Compound & Space group & Theory & Cell volume (72 atoms) [Å³] \\
\hline
Mg18Zn17SnSe18S18 & P3m1 & r²SCANh & 1660 \\